Simulation summary

rVV10 gives triclinic C10H6Br2N2O4 (space group No. 2) a volume of the conventional unit cell of 291.9 Å³, a number of formula units Z of 1 and a volume per atom of 12.16 Å³.

MACE-MPA-0 (machine-learned potential) gives cubic LaPbAlSnO6 (space group No. 216) a volume of the conventional unit cell of 498.7 Å³ and a number of formula units Z of 4.

CHGNet 0.3.0 (machine-learned potential) gives TaNbO4 (space group Pmmm) a volume of the conventional unit cell of 145.9 Å³ and a number of formula units Z of 2.

GGA-PBEsol predicts that stannite-type Cu2CdSnTe4 has a volume of the conventional unit cell of 470.9 Å³, a number of formula units Z of 2 and a volume per atom of 29.43 Å³.

PBE0 gives FeAuF6 (space group R-3) a volume of the conventional unit cell (hexagonal axes) of 345.5 Å³ and a number of atoms in the cell of 24.

r²SCAN+rVV10 predicts that Y2Se3 (space group Immm) has a volume of the conventional unit cell of 289.1 Å³ and a number of atoms in the cell of 10.

GGA-PBEsol predicts that tetragonal barium magnesium oxide (BaMgO2) (space group No. 123) has a volume of the conventional unit cell (Z = 1) of 65.53 Å³.

r2SCAN meta-GGA predicts that double perovskite LiLa2IrO6 has a volume of the conventional unit cell (Z = 2) of 246.6 Å³ and a volume per atom of 12.33 Å³.

r²SCAN+rVV10 gives trigonal lithium cerium fluoride (Li2CeF6) (space group No. 162) a volume of the conventional unit cell of 105.3 Å³ and a number of atoms in the cell of 9.

r²SCAN+rVV10 gives orthorhombic Y3As2Se (space group No. 71) a volume of the conventional unit cell of 289.9 Å³ and a number of atoms in the cell of 12.

r²SCAN+rVV10 predicts that monoclinic C10H10Br2Cl4CuN2 (space group No. 15) has a volume of the conventional unit cell of 1629 Å³ and a number of formula units Z of 4.

HISS predicts that monoclinic ruthenium germanide (Ru5Ge) (space group No. 10) has a volume of the conventional unit cell of 80.29 Å³ and a number of formula units Z of 1.

PET-MAD-S 1.6 (machine-learned potential) gives ZnGeN2 (space group R3m) a volume of the conventional unit cell (hexagonal axes) of 138.3 Å³ and a number of atoms in the cell of 12.

r2SCAN meta-GGA predicts that monoclinic niobium selenide (Nb2Se5) (space group No. 12) has a volume of the conventional unit cell (112 atoms) of 3138 Å³ and a volume per atom of 28.02 Å³.

SevenNet-0 (machine-learned potential) predicts that monoclinic Zn6S2SeTe3 (space group No. 8) has a volume of the conventional unit cell of 606.7 Å³ and a number of atoms in the cell of 24.

r2SCAN meta-GGA predicts that orthorhombic ordered Sn0.5Ge0.5 (space group No. 51) has a volume of the conventional unit cell (4 atoms) of 115.4 Å³.